DFT results

TPSS gives rhombohedral GePb9 (space group R3m) a calculated electronic band gap of 0.00 eV. r2SCAN+rVV10 gives orthorhombic Ni4Nb2O9(100) surface (space group Pbcn) a surface energy of 1.40 J/m². r²SCAN gives tetragonal Ni2Au2In (space group P4/mbm) a magnitude of the In quadrupole coupling constant of 417 MHz and a highest pure quadrupole resonance frequency of indium of 69.5 MHz. HSE gives In6GaAsP2Sb4 (space group Cm) (remark: doubtful: it includes the strain energy of another functional's geometry) a mixing enthalpy with respect to Cm In6GaAs3Sb4 and Cm In6GaP3Sb4 of -2.290 meV per atom. GGA-PBEsol predicts that neutral Ti on the W site (TiW) in orthorhombic TiWB2 (space group Pmc21) (simulation box of 32 atoms) has a DOS within ~0.4 eV of E_F of 0.236 states/eV per atom. r²SCAN gives cubic KEuIrH6 (space group F-43m) (for T = 300 K) a cubic anharmonic force as a percentage of the harmonic force at classical thermal displacements of 20. HSE06+SOC gives ZnxCd1−xTe (x = 0.3125)/Zn0.3125Cd0.5Mg0.1875Se0.3125Te0.6875 on Zn0.375Cd0.625Te(001) a conduction-band offset (Zn0.3125Cd0.5Mg0.1875Se0.3125Te0.6875 minus Zn0.3125Cd0.6875Te) of -0.141 eV, a valence-band offset (Zn0.3125Cd0.6875Te minus Zn0.3125Cd0.5Mg0.1875Se0.3125Te0.6875) of 0.210 eV, a calculated band gap of Zn0.3125Cd0.6875Te of 1.40 eV and a calculated band gap of Zn0.3125Cd0.5Mg0.1875Se0.3125Te0.6875 of 1.47 eV. r2SCAN+U gives monoclinic BaTmFe4O7 (space group P21) (remark: 4f levels left out) an energy above the convex hull of 36 meV per atom, a crystal density of 5.99 g/cc and a total magnetic moment without the 4f contribution of 1 μB per formula unit. r2SCAN+SOC predicts that rhombohedral Bi2Se2S (space group R3m) (remark: The undoped crystal's own electrons and holes change the coefficient by 10 μV/K or more up to 10¹⁸ per cm³ at 300 K, up to 10¹⁹ at 600 K and up to 10²⁰ at 900 K, and the second set's often at heavier doping and lower temperature too. Those values, of which some even have their sign reversed, hang on the gap, and on giving electrons and holes the same relaxation time. r2SCAN usually makes a gap too narrow. HSE06 gives these bands a gap of 0.38 eV) has an electrical conductivity per relaxation time σ/τ of the undoped material at 300 K of 0.012 ×10¹⁸ per Ω m s, an electrical conductivity per relaxation time σ/τ of the undoped material at 600 K of 0.38 ×10¹⁸ per Ω m s and an electrical conductivity per relaxation time σ/τ of the undoped material at 900 K of 1.6 ×10¹⁸ per Ω m s. r²SCAN gives benitoite-type BaSi4O9 a VBM shift per unit temperature at 300 K excluding lattice expansion of 0.43 meV/K, a VBM ZPR (fixed lattice) of 393 meV and a valence band edge shift at 300 K (fixed lattice) of 466 meV. r²SCAN predicts that tetragonal Ca2Pd3AuSi4 (space group P-4m2) has an elastic stiffness C11 of 175 GPa, an elastic stiffness C12 of 60.6 GPa, an elastic stiffness C13 of 91.9 GPa, an elastic stiffness C33 of 186 GPa, an elastic stiffness C44 of 52.9 GPa and an elastic stiffness C66 of 30.1 GPa. r²SCAN gives tetragonal Ti3PdAl4 (space group P4/mmm) a ρλ figure of merit along the worst transport axis of 16.2 ×10⁻¹⁶ Ω m².